Computed values

NaTbO2 (Imma) was studied in HSE06 hybrid DFT (remark: another spin order may be lower), where its total spin moment equals 6.0 μB per formula unit.
Rb2K5Br7 (Immm) was studied in r²SCAN+rVV10, where its total spin moment equals 0.00 μB per formula unit.
Ta2VC3 (C2/m) was studied in r2SCAN meta-GGA, where its total spin moment equals 0.00 μB per formula unit.
Cr3RuAs4 (P2/m) was studied in rev-vdW-DF2 (remark: another spin order may be lower), where its total spin moment equals 7.31 μB per formula unit.
Within r2SCAN meta-GGA, Th2AsO3 (C2/m) is found to have a total spin moment of 0.00 μB per formula unit.
Within PBE+U, Cs2Ti6V2O17 (C2/m) (remark: another spin order may be lower) is found to have a total spin moment of 2.00 μB per formula unit.
Within r²SCAN+rVV10, VMo3Se8 (P-6m2) is found to have a total spin moment of 0.99 μB per formula unit.
Within HSEsol, Fe5Pt4Ni (P4/mmm) (remark: another spin order may be lower) is found to have a total spin moment of 19.13 μB per formula unit.
V2TeSeI2 (Imm2) was studied in r²SCAN+rVV10, where its total spin moment equals 4.00 μB per formula unit.
Within DFT-LDA, MnTe (P63/mmc) (remark: other calculations of this phase find no net moment) is found to have a total spin moment of 1.59 μB per formula unit.
Within r2SCAN meta-GGA, Y2ScMg (Imm2) is found to have a total spin moment of 0.00 μB per formula unit.
Within r2SCAN meta-GGA, Ti2MnBe2 (Fdd2) is found to have a total spin moment of 1.12 μB per formula unit.
KGdGeSe4 (P21) was studied in r²SCAN+rVV10, where its total spin moment equals 0.00 μB per formula unit.
Within r²SCAN+U, CaMnO2 (Fd-3m) is found to have a total spin moment of 0.00 μB per formula unit.
Within r²SCAN+rVV10, SrMg6Zn2 (P4/mmm) is found to have a total spin moment of 0.00 μB per formula unit.
Sc2Co3Ge (P63/mmc) was studied in r2SCAN meta-GGA, where its total spin moment equals 3.56 μB per formula unit.